Calculated properties

crystal; space group; method; hole effective mass mh* in the (001) plane [m₀]; effective mass of holes in the c direction [m₀]
TlY(BO3)2; R-3, #148; DFT-r2SCAN; 1.3; 2.7